r²SCAN+U+rVV10 run on AgFeBr₄ (P-42c) finished: hole effective mass in the ab plane = 3.3 m₀, hole effective mass along the c axis = 4.0 m₀
r²SCAN+rVV10 run on PbPtBr₆ (C2/c) finished: energy above hull (E_hull) = 7 meV per atom, atomization energy per atom = 2.89 eV/atom, mass density = 6.18 g cm⁻³, formation enthalpy with spin-orbit coupling = -0.583 eV/atom
WC run on AuNiSn₄ (P4/mmm) finished: calculated electronic band gap = 0.00 eV
DFT (r2SCAN) run on ordered MgIn₁.₅Ga₀.₅ (Pmm2) finished: DOS(EF) = 0.42 per eV per atom